Calculated properties

| formula | space group | system | method | remark | result | measured |
|---|---|---|---|---|---|---|
| VSi2C3 | No. 156 | - | PBEsol+DMFT | - | electronic specific-heat coefficient γ 10.572 mJ/(mol K²) | - |
| FeNi2 | No. 139 | - | r2SCAN | - | E_above_hull 50 meV/atom; cohesive energy 4.73 eV atom⁻¹; DOS at the Fermi level 0.61 per eV per atom; bare Sommerfeld coefficient 4.32 mJ/(mol K²); mass per unit volume 8.76 g/cm3 | FeNi2 (awaruite, Pm-3m): density = 8.1 g/cm³ (natural mineral, specific gravity, minor Co, S and SiO2) |
| KAu4In2 | I4/mcm | - | r2SCAN | - | E_above_hull 0.0 meV/atom; cohesive energy 3.10 eV atom⁻¹; DOS at the Fermi level 0.25 per eV per atom; bare Sommerfeld coefficient 4.13 mJ/(mol K²); mass per unit volume 10.92 g/cm3; formation energy per atom including spin-orbit coupling -0.338 eV atom⁻¹ | - |
| TaNb2B4 | Immm | - | PBEsol+DMFT | - | electronic specific-heat coefficient γ 4.788 mJ/(mol K²) | - |
| LaTi2Si2C | No. 123 | - | PET-OMAD-S (machine-learned potential) | - | frequency of the lowest Γ-point optical mode (negative values denote imaginary frequencies) 134.7 1/cm; average linear thermal expansion coefficient at room temperature 7.811 ppm/°C; thermodynamic Grüneisen parameter γ_th at room temperature 1.311; molar heat capacity at constant pressure and 300 K 129.78 J/(mol K); S at 298.15 K 143.94 J/(mol K) | - |
| BaPbNb2O6 | No. 123 | - | PBEsol+DMFT | - | electronic specific-heat coefficient γ 9.63 mJ/(mol K²) | - |
| WMnIr2 | P4/mmm | - | r2SCAN | - | E_above_hull 122 meV/atom; cohesive energy 6.63 eV atom⁻¹; DOS at the Fermi level 0.57 per eV per atom; bare Sommerfeld coefficient 5.32 mJ/(mol K²); mass per unit volume 18.39 g/cm3; formation energy per atom including spin-orbit coupling -0.264 eV atom⁻¹ | - |
| BaAgSb | P-6m2 | - | PET-OMAD-S (machine-learned potential) | - | S at 298.15 K 145.65 J/(mol K) | - |
| Zr2IrSi2 | No. 127 | - | r2SCAN | - | E_above_hull 13 meV/atom; cohesive energy 6.67 eV atom⁻¹; DOS at the Fermi level 0.45 per eV per atom; bare Sommerfeld coefficient 5.30 mJ/(mol K²); mass per unit volume 8.61 g/cm3; formation energy per atom including spin-orbit coupling -1.094 eV atom⁻¹ | - |
| TaNb5Sn2 | P-4m2 | - | r2SCAN | - | E_above_hull 0.0 meV/atom; cohesive energy 6.03 eV atom⁻¹; DOS at the Fermi level 1.18 per eV per atom; bare Sommerfeld coefficient 22.16 mJ/(mol K²); mass per unit volume 9.84 g/cm3; formation energy per atom including spin-orbit coupling -0.206 eV atom⁻¹ | - |
| VRu3 | No. 221 | - | PBEsol+DMFT | - | electronic specific-heat coefficient γ 12.468 mJ/(mol K²) | - |
| LaMg3N3 | No. 12 | - | PET-MAD, harmonic, at constant volume, on a structure that the potential relaxed and DFT didn't | - | harmonic vibrational heat capacity at T = 298 K using a machine-learning force field (MLFF) 136.5 J/(mol K) | - |
| La4PdZn3 | No. 123 | - | r2SCAN | - | E_above_hull 19 meV/atom; cohesive energy 3.47 eV atom⁻¹; DOS at the Fermi level 0.87 per eV per atom; bare Sommerfeld coefficient 16.48 mJ/(mol K²); mass per unit volume 6.84 g/cm3 | - |
| amorphous In50Mg30W20 oxide | - | - | r²SCAN+rVV10 | a learned potential made the glass | vibrational entropy (300 K) 2.53 k_B per atom; phonon zero-point energy 67.0 meV/atom | - |
| Ni2Co3Pd | P-6m2 | -1.5% biaxial strain in the (11-20) plane, other dimensions held | PBEsol+DMFT | - | electronic specific-heat coefficient γ 137.70 mJ/(mol K²) | - |
| LiYGa4 | P-6m2 | - | r2SCAN | - | E_above_hull 0.0 meV/atom; cohesive energy 3.41 eV atom⁻¹; DOS at the Fermi level 0.07 per eV per atom; bare Sommerfeld coefficient 0.96 mJ/(mol K²); mass per unit volume 5.63 g/cm3 | - |